| Compound | Symmetry | Functional | Remark | Formation energy referenced to the Fd-3m phases of KPb2 and KP2 [meV/atom] |
|---|---|---|---|---|
| K2PbP3 | R-3m | WC | doubtful: it includes the strain energy of another functional's geometry | -2.627 |